DFT results

At the DD-RSH-CAM level, Li on Ca's site in CaSi(BO3)2 [R-3] (remark: further charges may be stable) shows a (0/−1) CTL above the VBM of 2.72 eV and a (0/−1) CTL below the CBM of 7.54 eV.
At the r2SCAN with HSE06 band edges level, hydrogen in an interstitial position in Cu2Rb2S4Ti [P42/mcm] (remark: further charges may be stable) shows a (+1/−1) CTL above the VBM of 1.73 eV and a (+1/−1) CTL below the CBM of 0.90 eV.
According to HSE, arsenic substituting for zirconium in monoclinic zirconia [P21/c] has a (+1/−1) CTL above the VBM of 2.33 eV and a (+1/−1) CTL below the CBM of 2.92 eV.
According to DD-RSH-CAM, silicon substituting for gallium in Cu3Ga3Se2Te4 [C2] (Wyckoff position 4c at (0.12, 1.0, 0.86)) has a (+1/0) CTL above the VBM of 1.45 eV, a (+1/0) CTL below the CBM of 0.21 eV, a (0/−1) CTL above the VBM of 1.55 eV and a (0/−1) CTL below the CBM of 0.11 eV.
According to HSE, a rubidium monovacancy in Rb2ScTe4Y [P2/m] (Wyckoff position 1a (0, 0, 0)) (remark: further charges may be stable) has a (0/−1) CTL above the VBM of 0.04 eV and a (0/−1) CTL below the CBM of 1.72 eV.
At the r2SCAN+rVV10 with HSE06 band edges level, vanadium substituting for zinc in CdSTe4Zn4 [Imm2] (4d position, fractional coordinates 0, 0.41, 0.05) (remark: further charges may be stable) shows a (+1/0) CTL above the VBM of 0.86 eV and a (+1/0) CTL below the CBM of 1.15 eV.
At the DD-RSH-CAM level, an oxygen monovacancy in dolomite calcium magnesium carbonate [R-3] shows a (−1/−2) CTL above the VBM of 9.50 eV and a (−1/−2) CTL below the CBM of 0.73 eV.
According to r2SCAN+rVV10 with HSE06 band edges, a magnesium monovacancy in ordered Mg0.5Cd0.5Te [Pmc21] (remark: further charges may be stable) has a (+2/0) CTL above the VBM of 0.36 eV, a (+2/0) CTL below the CBM of 2.06 eV, a (−1/−2) CTL above the VBM of 1.14 eV and a (−1/−2) CTL below the CBM of 1.28 eV.
According to HSE, a lithium monovacancy in Li2MgSi [P-43m] (Wyckoff position 1a (0, 0, 0)) has a (0/−1) CTL above the VBM of 0.00 eV and a (0/−1) CTL below the CBM of 0.49 eV.
According to HSE, O vacancy in HfGeO4 [I41/a] (remark: further charges may be stable) has a (+2/0) CTL above the VBM of 2.90 eV and a (+2/0) CTL below the CBM of 3.34 eV.
According to HSE, Sn on Sb's site in monoclinic NaSbS2 [C2/c] (remark: further charges may be stable) has a (0/−1) CTL above the VBM of 0.40 eV and a (0/−1) CTL below the CBM of 1.18 eV.
At the r2SCAN+rVV10 with HSE06 band edges level, F on Se's site in tetradymite-type Bi2Te2Se [R-3m] (remark: further charges may be stable) shows a (+1/0) CTL above the VBM of 0.70 eV and a (+1/0) CTL below the CBM of 0.00 eV.
According to r2SCAN with HSE06 band edges, antisite indium on the germanium sublattice in GeIn2S4 [Pnma] has a (+1/0) CTL above the VBM of 0.61 eV, a (+1/0) CTL below the CBM of 0.68 eV, a (0/−1) CTL above the VBM of 0.97 eV and a (0/−1) CTL below the CBM of 0.33 eV.
According to DD-RSH-CAM, Te vacancy in GeAs2Te4 [R-3m] (site 6c at 0 0 0.13) (remark: further charges may be stable) has a (+2/0) CTL above the VBM of 0.29 eV and a (+2/0) CTL below the CBM of 0.02 eV.
According to DD-RSH-CAM, a sodium monovacancy in K4Na2O15Si6 [C2/c] has a (+1/0) CTL above the VBM of 2.10 eV, a (+1/0) CTL below the CBM of 6.93 eV, a (0/−1) CTL above the VBM of 2.67 eV and a (0/−1) CTL below the CBM of 6.36 eV.
According to HSE, antisite cesium on the cadmium sublattice in CdCs2Se8Sn3 [P212121] has a (+1/−1) CTL above the VBM of 1.00 eV and a (+1/−1) CTL below the CBM of 1.02 eV.